Computed values

Compound	Space group	Theory	Result
LiIn2S4	Fd-3m	r²SCAN+rVV10	heat of formation -0.78 eV atom⁻¹
orthorhombic V-Cr compound V<sub>3</sub>Cr<sub>5</sub>	Cmmm	DFT (r2SCAN)	closest V–Cr contact distance 2.53 Å; smallest chromium–chromium separation d<sub>min</sub> 2.55 Å
Zr4InGa	I422	HISS	calculated band gap 0.00 eV
tetragonal Ba-La-Mg-Ru compound BaLaMg<sub>2</sub>Ru	P4/mmm	DFT (r2SCAN)	reflectance (λ = 450 nm) 42 %; reflectance (λ = 550 nm) 46 %; reflectance (λ = 633 nm) 43 %; reflectance (λ = 650 nm) 42 %